Calculated properties

PBEsol gives orthorhombic Al3 In1 P4 (space group Amm2) (at p = 1.5 GPa) (remark: without LO-TO splitting) a maximum zone-center phonon frequency (no LO-TO splitting) of 441 1/cm.
r2SCAN+rVV10 with HSE06 band edges predicts that the Ti (101̄0)–single-layer PbI₂ interface (remark: the sheet didn't stay whole; this method failed a lab check: a barrier's change between two contacts, against spectra) has a hole injection barrier of 1.885 eV.
HSE06 + SOC predicts that electron carriers in orthorhombic strontium orthogermanate (space group Fddd) has a peak τ-scaled power factor σS²/τ at 300 K of 2.6 ×10¹⁰ W/(m K² s), a peak τ-scaled power factor σS²/τ at 600 K of 7.4 ×10¹⁰ W/(m K² s) and a peak τ-scaled power factor σS²/τ at 900 K of 13 ×10¹⁰ W/(m K² s).
PBEsol predicts that tetragonal niobium monoarsenide(107) surface (space group I4₁md) has a surface energy per unit area of 2.2 J/m2.
r2SCAN predicts that alpha-Ta₃P has a second-order elastic constant C16 of -6.8 GPa.
r2SCAN predicts that tetragonal Fe4 Ni2 Sc2 Si6 Y1 (space group I4/mmm) has a mass density of 5.23 g cm⁻³, a formation energy with respect to competing phases of 35 meV/atom, an E_coh per atom of 5.18 eV per atom and a N(EF) of 0.39 per eV per atom.
r2SCAN with HSE06 band edges predicts that a La antisite on the Nb site in fergusonite lanthanum orthoniobate (remark: further charges may be stable) has a zero-phonon line (ZPL) for electron capture at q = -1 of 4.02 eV, a reorganisation energy λ for electron capture by a centre of charge -1 of 1.47 eV, an average phonon energy for electron capture in charge state -1 of 59 meV, a lower bound on the electron–phonon coupling strength (Huang–Rhys S) for electron capture at defect charge -1 of 24.9, a classical barrier for electron capture by multiphonon emission at a center of charge -1 of 1.10 eV and an emission peak energy for radiative electron capture in charge state -1 of 2.55 eV.
r2SCAN+rVV10 predicts that monoclinic Bi1 Se1 Te2 Y4 (space group P2/m) has a second-order elastic constant C46 of 26.0 GPa.